Simulation summary

Calculations on Sr2TiSnO6 (Fm-3m) with DFT (PBE) yield a unit cell volume of 528.9 Å³ and a number of formula units Z of 4. Calculations on Ba2LiAg3Al4 (No. 115) with DFT (PBEsol) yield a unit cell volume of 228.8 Å³ and a number of formula units Z of 1. With r²SCAN+rVV10, we obtain for AgInCl5 (No. 15) a volume of the conventional unit cell of 724.1 Å³ and a number of formula units Z of 4. Calculations on Ca2AlBiO6 (No. 146) with DFT (PBEsol) yield a unit cell volume (hexagonal axes, Z = 3) of 357.5 Å³. Calculations on ordered NiGe0.5Si0.5 (No. 26) with DFT (r2SCAN) yield a unit cell volume of 100.8 Å³ and a number of atoms in the cell of 8. Calculations on Ti2CrMn2Fe (No. 12) with DFT (r2SCAN) (remark: doubtful) yield a cell volume V (Z = 2) of 162.0 Å³. With DFT (r2SCAN), we obtain for SrRu4P3 (P4/mmm) a unit cell volume of 133.0 Å³ and a number of formula units Z of 1. With DFT (r2SCAN), we obtain for Pt2Be (No. 139) a volume of the conventional unit cell of 76.02 Å³, a number of atoms in the cell of 6 and a volume per atom of 12.67 Å³. With HSE06+D3, we obtain for Kr (No. 225) a unit cell volume (4 atoms) of 218.3 Å³ and a volume per atom of 54.57 Å³. With r²SCAN+rVV10, we obtain for Sn3O5Te (No. 4) a unit-cell volume of 1165 Å³, a number of formula units Z of 8 and a volume per atom of 16.18 Å³. Calculations on Hf2MnRh (No. 123) with SevenNet-l3i5 (machine-learned potential) yield a cell volume V of 67.83 Å³ and a number of atoms in the cell of 4. With DFT (r2SCAN), we obtain for ordered In1.5Ga0.5S3 (No. 146) a cell volume (hexagonal axes, 30 atoms) of 636.8 Å³ and a volume per atom of 21.23 Å³.